{"compound": "AgNbTeO6", "space_group": "P-31c", "method": "r2SCAN meta-GGA", "rate of change of the band gap with pressure [meV/GPa]": -83.2, "calculated slope of E_g versus the natural logarithm of volume [eV]": 4.77, "calculated logarithmic volume derivative of the minimum direct bandgap [eV]": 4.41, "bulk modulus (K) [GPa]": 57.4}
{"compound": "Cs2SiSe2S", "space_group": "C2/m, #12", "method": "r2SCAN+rVV10", "rate of change of the band gap with pressure [meV/GPa]": 30.2, "calculated slope of E_g versus the natural logarithm of volume [eV]": -0.50, "calculated logarithmic volume derivative of the minimum direct bandgap [eV]": -1.04, "bulk modulus (K) [GPa]": 16.4}
{"compound": "La2ScAlS6", "space_group": "P21/c", "method": "r2SCAN meta-GGA", "rate of change of the band gap with pressure [meV/GPa]": 15.6, "calculated slope of E_g versus the natural logarithm of volume [eV]": -1.29, "calculated logarithmic volume derivative of the minimum direct bandgap [eV]": -1.29, "bulk modulus (K) [GPa]": 82.9}
{"compound": "BaGeV2O8", "space_group": "C2/m", "method": "r2SCAN meta-GGA", "rate of change of the band gap with pressure [meV/GPa]": 32.0, "calculated slope of E_g versus the natural logarithm of volume [eV]": -1.60, "bulk modulus (K) [GPa]": 49.9}